Simulation summary

Within r²SCAN+rVV10, ullmannite-type IrBiS is found to have a cell volume V (12 atoms) of 234.2 Å³.

Within PBE, Cd₂AsBr in P3m1 is found to have a cell volume V (Z = 1) of 132.2 Å³.

KCo4O8 in P-1 was studied in r2SCAN, where its cell volume V (Z = 3) equals 425.9 Å³ and its volume per atom equals 10.92 Å³.

Within PBEsol, Co₂Mn₂YLaP₄ in C222 is found to have a cell volume V of 288.3 Å³ and a number of atoms in the cell of 20.

PtCa₃ in Cmcm was studied in r2SCAN, where its cell volume V (Z = 4) equals 491.8 Å³ and its volume per atom equals 30.74 Å³.

ZnSrSeTe in R3m was studied in MACE-MPA-0 (machine-learned potential), where its cell volume V (hexagonal axes) equals 335.2 Å³ and its number of formula units Z equals 3.

W₄VSi₃ in I4/mcm was studied in PBEsol, where its cell volume V equals 441.5 Å³, its number of formula units Z equals 4 and its volume per atom equals 13.80 Å³.

C18H9F4N3O4 in P-1 was studied in r²SCAN+rVV10, where its cell volume V (Z = 2) equals 801.8 Å³ and its volume per atom equals 10.55 Å³.

Within SevenNet-l3i5 (machine-learned potential), BaSrLiReO6 in F-43m is found to have a cell volume V of 532.3 Å³ and a number of formula units Z of 4.

Within PBE+D3(BJ), Hg₃AuO₂ in Pmma is found to have a cell volume V (12 atoms) of 227.7 Å³.

AuLiB₂C₂ in P3̄m1 was studied in PET-OMat-S (machine-learned potential), where its cell volume V (Z = 1) equals 64.92 Å³.

In₂AsSb in P4̄m2 was studied in PBE, where its cell volume V equals 263.9 Å³ and its number of formula units Z equals 2.

Within optPBE-vdW, InAu₃Ag₂ in C2 is found to have a cell volume V of 226.5 Å³ and a number of formula units Z of 2.

Within r2SCAN, GaRbSi₃As₄ in Cm is found to have a cell volume V (Z = 2) of 491.8 Å³.

Co₂CaSiSb in I4mm was studied in BEEF-vdW, where its cell volume V (10 atoms) equals 175.4 Å³.

ordered Ti₀.₂₅Zr₀.₇₅O₂ in Pmm2 was studied in PBE, where its cell volume V (12 atoms) equals 136.2 Å³ and its volume per atom equals 11.35 Å³.